Simulation summary

When ReBa₂LiN₄ (P2₁/m) (temperature: 600 K) is calculated with r2SCAN meta-GGA, the phonon frequency below which 50% of the heat is carried for a grain size of 100 nm is 53 cm⁻¹ and the phonon frequency below which 90% of the heat is carried for a grain size of 100 nm is 389 cm⁻¹.

We ran r2SCAN meta-GGA on Mo₅N₉ (P6̄m2) and found that its calculated density is 7.54 g cm⁻³, its energy of cohesion is 5.50 eV per atom and its DOS(EF) is 0.09 per eV per atom.

When CaCoGe2 (Cmcm) is calculated with r2SCAN meta-GGA, the single-crystal elastic constant C11 is 134 GPa, the single-crystal elastic constant C12 is 57.6 GPa, the single-crystal elastic constant C13 is 50.2 GPa, the single-crystal elastic constant C22 is 161 GPa, the single-crystal elastic constant C23 is 85.2 GPa and the single-crystal elastic constant C33 is 136 GPa.

We ran r2SCAN meta-GGA on Sn₂In₄Ba (P4₂/mnm) and found that its modulus of rigidity (G) is 6.3 GPa, its elastic modulus (E) is 18.0 GPa, its Poisson coefficient is 0.42, its calculated density is 6.53 g cm⁻³, its bulk modulus is 36.2 GPa and its universal anisotropic index is 12.